Simulation summary

- C4H9NO4Se in Pc, at 3 GPa: rVV10 (remark: doubtful: the cell isn't fully relaxed) hole conductivity effective mass (directional harmonic mean) 1.550 mₑ
- SrAl2Ge2O8 in P-3, at 600 K: r2SCAN phonon frequency below which 50% of the heat is carried for a grain size of 100 nm 72 cm-1, phonon frequency below which 90% of the heat is carried for a grain size of 100 nm 301 cm-1
- tetragonal lanthanum platinum arsenide LaPt$_3$As in P4/nmm: r2SCAN electronic density of states at the Fermi level N(E$_F$) 0.36 per eV per atom
- GeSi3 in P-4m2, (100) surface, ending in GeSi over 2 Si and, on the other side, ending in 2 Si over GeSi: r2SCAN mean E$_{surf}$ 1.62 J/m², mean tensile surface stress averaged over in-plane directions 0.0 N/m
- cubic Bi$_{12}$GeO$_{20}$ in I23: r2SCAN+D4 isotropic shear modulus 35.4 GPa, isotropic Young's modulus 90.0 GPa, ν$_{iso}$ 0.273, stiffness matrix element C11 135 GPa, stiffness matrix element C12 31.3 GPa, stiffness matrix element C13 31.3 GPa; vs measured: shear modulus 34.95 GPa (cubic, single crystal, 295 K, Hill average of single-crystal constants, adiabatic, resonance), Young's modulus 82 GPa, Poisson's ratio 0.28, C11 128 GPa (single crystal, constant electric field), C12 30.5 GPa (single crystal, 300 K)
- monoclinic sodium vanadium sulfide NaV$_5$S$_8$ in Cm: r2SCAN electron effective mass at 5° from the normal to the ab plane 0.89 mₑ, m$_e$* (5° from [100]) 2.1 mₑ, electron mass parallel to the b-axis 9.2 mₑ
- Nb5Mo4Pd in P4/mmm: r2SCAN Re(ε) at 633 nm -9.5, imaginary dielectric function ε$_2$(633 nm) 28
- rhombohedral calcium cadmium iridium oxide Ca$_2$CdIrO$_6$ in R$\bar{3}$: r2SCAN Ir-projected spin moment magnitude from a calculation with spin-orbit coupling 1.09 μB, O-projected spin moment magnitude from a calculation with spin-orbit coupling 0.15 μB
- Ga7NP2As4 in P1, neutral Ga vacancy (site 5 of 7), 28-atom cell: r2SCAN mean outward NN displacement Δr around the defect -0.165 angstrom, greatest distance moved by any host atom 0.210 angstrom
- monoclinic AsAuF$_6$ in C2/c: r2SCAN electron DOS effective mass 0.83 mₑ, N$_c$ at room temperature 1.9e+19 per cm³, energy offset of the second conduction band from the first 1.21 eV, m$_h$ 15 mₑ, density-of-states mass m$_d$* for holes 16 mₑ, effective valence band density of states (300 K) 1.6e+21 per cm³
- monoclinic O$_{15}$P$_5$Sb in P2$_1$/m: r2SCAN+rVV10 energy cost of exfoliation per unit area (ΔE$_{exf}$) 34.3 meV/Å², E$_{exf}$ 59 meV per atom, E$_{exf}$ (unrelaxed layer) 42.2 meV/Å²
- TaRu3 in P63/mmc, (0001) surface, 4.3 Å film: r2SCAN surface energy γ 2.40 J/m²
- monoclinic barium tin fluoride BaSn$_2$F$_6$ in C2/c, mobile holes (h⁺): HSE06 + spin-orbit coupling (PF/τ)_max (300 K) 10 ×10¹⁰ W/(m K² s), (PF/τ)_max (600 K) 14 ×10¹⁰ W/(m K² s), (PF/τ)_max (900 K) 17 ×10¹⁰ W/(m K² s)
- Be2(BO3)(OH)·H2O in P1: r2SCAN+rVV10 and r2SCAN (remark: signs depend on the cell's orientation) piezoelectric coefficient d$_{21}$ 0.5 pC/N, piezoelectric coefficient d$_{22}$ 0.7 pC/N, piezoelectric coefficient d$_{23}$ 3.4 pC/N, piezoelectric coefficient d$_{24}$ -1.2 pC/N, piezoelectric coefficient d$_{25}$ 1.4 pC/N, piezoelectric coefficient d$_{26}$ -1.0 pC/N
- tetragonal magnesium zinc iron oxide Mg$_{30}$ZnFeO$_{32}$ in P4/mmm: r2SCAN+U root-mean-square displacement of Mg along one axis at 298 K 0.063 angstrom, root-mean-square displacement of Zn along one axis at 298 K 0.067 angstrom, root-mean-square displacement of Fe along one axis at 298 K 0.060 angstrom, root-mean-square displacement of O along one axis at 298 K 0.063 angstrom
- tetragonal V-Pt-Zn compound V$_4$PtZn in P4/mmm: PBEsol wavenumber of the lowest-lying optical phonon at the Brillouin zone centre (negative if imaginary) 58.94 cm-1
- tetragonal strontium bismuth oxide Sr$_7$Bi$_3$O$_2$(103) surface in I4/mmm, half a plane of Bi termination above Sr: r2SCAN+rVV10 WF 2.54 eV
- monoclinic chromium titanium telluride Cr$_2$TiTe$_4$ in C2/m: r2SCAN+rVV10 average net Bader charge per Cr atom 0.97 e, average net Bader charge per Ti atom 1.35 e, average net Bader charge per Te atom -0.82 e
- Sr2NiO3Cl in P4/nmm: r2SCAN+U L* (CIELAB colour) 43, CIELAB a* (+ red, − green) -8, CIE 1976 b* coordinate 4, C* (CIELAB color) 9
- LiCuAsP3 in P-1: r2SCAN+rVV10 V/N 17.4 Å³/atom
- Pt(111) on BaO(110) (rock salt structure): r2SCAN+rVV10 with HSE06 band edges φ$_{Bn}$ 1.45 eV
- trigonal Al$_3$Ca$_3$O$_{14}$Sn$_2$Ta in P321: LDA (remark: doubtful: it includes the strain energy of another functional's geometry) formation energy per atom -2.91 eV atom⁻¹
- triclinic copper phosphide CuP$_{10}$ in P$\bar{1}$: r2SCAN+rVV10 hole effective mass at 18° from the normal to the ac plane 0.56 mₑ, hole effective mass along a direction 5° from [10$\bar{1}$] 2.2 mₑ, hole effective mass at 31 degrees from the crystallographic a direction 27 mₑ
- rhombohedral zirconium carbide Zr$_3$C in R$\bar{3}$m: r2SCAN plasma energy ħω_p along a 3.5 eV, ω$_p$ (E ∥ c) 3.5 eV
- orthorhombic Sc-Pd-Ga compound ScPd$_2$Ga$_2$ in Pmmn: r2SCAN hyperbolic bandwidth 0.00 eV, average interband ε₂ between 800 and 2500 nm 35
- ZrIr2Cu in P4/mmm: HSE06 (remark: without LO-TO splitting) ω$_{max}$(Γ) 219 cm-1
- monoclinic chromium titanium telluride CrTi$_3$Te$_6$ in C2/m: r2SCAN bulk elastic modulus 40 GPa
- MoCrC in P21/c: r2SCAN elastic tensor component C$_{44}$ 115 GPa, elastic tensor component C$_{55}$ 136 GPa, elastic tensor component C$_{66}$ 131 GPa, elastic tensor component C$_{15}$ 50.9 GPa, elastic tensor component C$_{25}$ 38.8 GPa, elastic tensor component C$_{35}$ 46.6 GPa
- orthorhombic strontium selenide SrSe$_4$ in Cmmm: r2SCAN V/N 29.2 Å³/atom
- cubic KCl(100) deposited on cubic InAs(100): r2SCAN+rVV10 work of separation 0.359 J/m², shortest distance across the interface 2.93 angstrom, interfacial dipole -1.25 eV
- KIrO2 in P63/mmc: PBEsol (remark: without LO-TO splitting) ω$_{max}$(Γ) 527 cm-1
- tetragonal Mg-Zn-Sn compound Mg$_5$ZnSn$_4$ in P4/mmm: r2SCAN L* (CIELAB colour) 91, CIELAB a* (+ red, − green) 8, CIE 1976 b* coordinate 4, C* (CIELAB color) 8